Computed values

When tetragonal Ge2 La1 Pt5 (I4/mmm, #139) is calculated with r2SCAN meta-GGA, the unit cell volume (16 atoms) is 276.2 Å³.
When tetragonal silicon diselenide (SiSe2) (I4/mcm, #140) is calculated with rev-vdW-DF2, the unit cell volume (12 atoms) is 362.8 Å³.
When orthorhombic Ag4 In3 Sb1 (Cmmm, #65) is calculated with r2SCAN meta-GGA, the unit cell volume (16 atoms) is 368.6 Å³ and the volume per atom is 23.04 Å³.
When orthorhombic Mg1 S3 Zn2 (Cmc2_1, #36) is calculated with r²SCAN+rVV10, the unit cell volume (24 atoms) is 489.4 Å³.
When tetragonal Al2 Be2 Co3 Cu2 (I4mm, #107) is calculated with r2SCAN meta-GGA, the unit cell volume is 186.5 Å³ and the number of formula units Z is 2.
We ran rev-vdW-DF2 on orthorhombic B1 Nd1 (Cmcm, #63) and found that its unit cell volume (Z = 4) is 161.3 Å³.
We ran r2SCAN meta-GGA on trigonal Ca1 F1 N1 (P-3m1, #164) and found that its unit cell volume (Z = 4) is 183.7 Å³ and its volume per atom is 15.31 Å³.
When orthorhombic ordered Sr0.5Ca0.5Co2Ge2 (Cmmm, #65) is calculated with PET-OMat-S (machine-learned potential), the unit cell volume is 341.5 Å³ and the number of atoms in the cell is 20.